BGa2P3 [I-4m2], constrained to the Al2BP3 lattice | DFT (r2SCAN) | mean distance to the closest neighbouring atom 2.209 Å | mean Ga-site bond distance (CN = 4) 2.320 Å
Cs3Te6ThU2 [C2/m] | r2SCAN+rVV10 | minimum Th–Te interatomic distance 3.16 Å | minimum U–Te interatomic distance 3.19 Å | minimum Cs–Te interatomic distance 3.76 Å